C13H13AgN4O3S (010) (space group P-1), H-terminated, with 2 H and C beneath
functional: r2SCAN+rVV10
calculated band gap at the surface: 1.85 eV

Ni7Ta (space group Fm-3m)
functional: PBEsol+DMFT
maximum long-time d-shell magnetic moment in the paramagnetic phase: 0.362 Bohr magnetons
maximum short-time (τ = 0) d-shell moment: 1.056 Bohr magnetons
effective mass enhancement: 1.772

low quartz (silicon(IV) oxide), As_Si-O_i complex
functional: HSE06
remark: the host may rearrange around As_Si–O_i(-3); As_Si–O_i(-3) may not be converged
transition level (-1/-3) above E_v: 6.69 eV
transition level (-1/-3) below E_c: 1.09 eV

CoHf4Rh3 (space group I4/mmm)
functional: r2SCAN
size of the Co NMR quadrupolar coupling C_Q: 5.76 MHz
Co NQR frequency ν_NQR (highest line): 1.23 MHz

Li2S (110) deposited on CdTe (110)
functional: r2SCAN+rVV10
separation work: 0.263 J/m²
shortest interatomic distance across the interface: 2.65 Å
dipole potential step across the interface: -0.545 eV

Ag2O5Se (space group Pnnm)
functional: HSE06
magnitude of the largest O magnetic moment within atomic spheres: 0.37 Bohr magnetons
magnitude of the largest Ag magnetic moment within atomic spheres: 0.28 Bohr magnetons

monoclinic KGdW
functional: HSE06
high-frequency relative permittivity: 3.86
refractive index: 1.96
birefringence magnitude: 0.056
reflectivity below the band gap: 0.106
electronic polarisability: 18.8 Å³ per formula unit
expt.: refractive index 2.02 (at 800 nm)

β-Si3N4 (space group P63/m), N vacancy, site 2c at 1/3 2/3 0.25
functional: r2SCAN with HSE06 band edges
remark: further charges may be stable
no. of unpaired electrons for defect charge +1: 0.00
no. of unpaired electrons for defect charge 0: 1
no. of unpaired electrons for defect charge -1: 0.00
no. of unpaired electrons for defect charge -2: 1
no. of unpaired electrons for defect charge -3: 0.00

chromium(III) metaphosphate (space group P21/c)
functional: r2SCAN+U
avg. on-site spring constant k of Cr: 398 N/m
avg. on-site spring constant k of P: 1039 N/m
avg. on-site spring constant k of O: 408 N/m

GeNiTi (space group Pnma), -1% uniaxial strain parallel to [010]
functional: PBEsol
frequency of the lowest Γ-point optical mode (negative values denote imaginary frequencies): 114.0 cm-1

Cu2V (10-10) (space group P6/mmm), 10.7 Å thick
functional: r2SCAN
density of states within about 0.2 eV of the Fermi energy: 0.910 states/eV per atom

CsKLi4Rb2Te4 (space group I4mm)
functional: r2SCAN+D4
V/N: 32.4 Å³ per atom

ordered BaS0.25Se0.75 (space group R-3m)
functional: r2SCAN+D4
remark: without LO-TO splitting
top zone-centre optical mode: 215 cm-1

Ag2Cu2O3 (space group I41/amd), at 600 K
functional: r2SCAN
frequency below which phonons contribute 50% of κ_L: 93 cm-1
frequency below which phonons contribute 90% of κ_L: 278 cm-1

NiO4RhZn (space group Imma)
functional: HSE06
calculated energy band gap: 0.00 eV

CsAgInF6 (space group Imma)
functional: r2SCAN
T_MF: 334 K
Curie–Weiss temperature: -372 K
magnon energy bandwidth: 163 meV
maximum magnon velocity v_max: 93 km/s

CaZnAs (space group C2/m)
functional: r2SCAN
C46: -6.0 GPa

V2Si4O13 (space group C2)
functional: r2SCANh
total magnetic moment per atom: 0.00 μ_B/atom

SrAsO3 (space group P1)
functional: HSE06
high-frequency relative permittivity: 2.88
refractive index: 1.70
birefringence magnitude: 0.050
reflectivity below the band gap: 0.067
electronic polarisability: 7.73 Å³ per formula unit

Be2CN2O (space group Pmn21)
functional: r2SCAN
G: 110 GPa
Young's modulus (Y): 281 GPa

La5Rh2 (space group C2/c)
functional: r2SCAN
shortest La–Rh bond length: 2.76 Å

AsGe2Si (space group R-3)
functional: r2SCAN+D4
r2SCAN-BTE κ_l ∥ a at room temperature: 13.18 W/(m·K)
κ_lat,b (300 K, BTE, r2SCAN): 13.18 W/(m·K)
c-axis lattice thermal conductivity at room temperature from the Boltzmann transport equation with r2SCAN: 17.65 W/(m·K)
r2SCAN BTE 4ph share of heat-carrying phonon scattering at room temperature: 5.1 %
phonon mean free path at 50% cumulative lattice thermal conductivity at room temperature (BTE, r2SCAN): 277.6 nm
mean κ_lat at room temperature with no phonon–isotope scattering (r2SCAN phonon BTE): 15.23 W/(m·K)

ordered Pt2Ge0.5Si0.5 (space group P4/mmm)
functional: r2SCAN+SOC
calculated energy band gap: 0.00 eV

Cr2Si6Ta (space group C222)
functional: r2SCAN
PDOS(E_F) of tantalum 5d orbitals per eV per atom of Ta: 0.19
PDOS(E_F) of chromium 3d orbitals per eV per atom of Cr: 0.43
PDOS(E_F) of silicon 3p orbitals per eV per atom of Si: 0.024

As6Ga7N (space group I-4m2), In_Ga (site 2 of 4), 1 in every 14 substituted
functional: r2SCAN
a: 3.925 Å
cell length c: 38.48 Å
average bond length at the dopant site (4 nearest neighbors): 2.574 Å
relative variation of the volume per atom: 1.727 %

Al2GeO4 (space group Ama2), free carriers (electrons)
functional: HSE06+SOC
thermopower S with 1e+18 carriers/cm³ at 600 K: -648 uV/K
thermopower S with 1e+19 carriers/cm³ at 600 K: -452 uV/K
thermopower S with 1e+20 carriers/cm³ at 600 K: -267 uV/K
thermopower S with 1e+21 carriers/cm³ at 600 K: -113 uV/K

La2Pt3Si4Ta (space group P-4m2)
functional: r2SCAN
reflectance at 450 nm: 49 %
reflectance at 550 nm: 47 %
reflectance at 633 nm: 52 %
reflectance at 650 nm: 52 %

ZnSnO3 (space group R32)
functional: PBEsol
remark: doubtful
static dielectric constant: 15.5

O6TeTiZn (space group P-31c), T/K = 300
functional: r2SCAN
cubic force at classical thermal amplitudes (% of harmonic): 13
% of heat-carrying phonon scattering from 4ph processes: 14
wave-like tunneling share of κ_L in percent: 12

Cl4LiLu (space group I41/a)
functional: HSE06
calculated E_g^dir: 6.312 eV
median photon energy of the optical transitions: 10.75 eV

C7H8N2S (space group P21/c)
functional: r2SCAN+rVV10
hull distance: 159 meV per atom
cohesive energy (E_coh): 4.81 eV per atom
density: 1.43 g/cm³

YTaFe4 (space group F-43m)
functional: r2SCAN
volume-normalised absorption cross-section of a small spherical particle in water over 400–700 nm: 12 μm²/μm³
volume-normalised absorption cross-section of a small spherical particle in water over 700–1350 nm: 3.3 μm²/μm³